Calculations on V₂Si₃C₃H₂S₄ (P3m1) with DFT-r2SCAN yield a volume of the conventional unit cell of 193.3 Å³, a number of atoms in the cell of 14 and a volume per atom of 13.81 Å³. With DFT-r2SCAN, we obtain for mercury(II) chromate (Cmcm) a cell volume V of 360.0 Å³ and a number of atoms in the cell of 24. With SevenNet-l3i5 (machine-learned potential), we obtain for Heusler YAg₂In a conventional cell volume (Z = 4) of 345.5 Å³. With DFT-r2SCAN, we obtain for V₄MoS₈ (Cm) a volume of the unit cell of 445.9 Å³, a number of formula units Z of 2 and a volume per atom of 17.15 Å³. Calculations on CaRhC (P4₂/mmc) with DFT-PBEsol yield a volume of the unit cell (6 atoms) of 97.06 Å³ and a volume per atom of 16.18 Å³. Calculations on MgHgZn₂O₄ (Pm) with MACE-MPA-0 (machine-learned potential) yield a cell volume V of 109.6 Å³, a number of formula units Z of 1 and a volume per atom of 13.70 Å³. With PBEsol+D3, we obtain for hexagonal diamond (carbon) a unit cell volume (4 atoms) of 22.40 Å³. Calculations on HfRhSi (P6̄2m) with DFT-r2SCAN yield a unit cell volume of 141.4 Å³ and a number of atoms in the cell of 9. With rSCAN, we obtain for Ni2AuGa (P4/mmm) a cell volume V (Z = 1) of 51.70 Å³. Calculations on vanadium(III) nitride (Fm3̄m) with DFT-r2SCAN yield a unit-cell volume (8 atoms) of 68.89 Å³ and a volume per atom of 8.612 Å³. With HSEsol, we obtain for Ca₇Sn₄VSe₁₆ (C2/m) a conventional cell volume (Z = 2) of 1513 Å³. Calculations on PdF2-type nickelous fluoride (Pa3̄) with BEEF-vdW yield a cell volume (Z = 4) of 129.1 Å³. Calculations on SrCdZn₂In (Imm2) with DFT-r2SCAN yield a conventional cell volume of 236.3 Å³ and a number of atoms in the cell of 10. With mBEEF, we obtain for CdGa2HfO6 (P-6m2) (remark: doubtful: the cell isn't fully relaxed) a conventional cell volume of 129.3 Å³ and a number of formula units Z of 1. Calculations on Li₄HCl₂Br (P2/m) with DFT-PBEsol yield a unit-cell volume (8 atoms) of 127.3 Å³. Calculations on NaLaFeTaO₆ (F4̄3m) with DFT-PBEsol (remark: doubtful) yield a volume of the unit cell (Z = 4) of 481.8 Å³.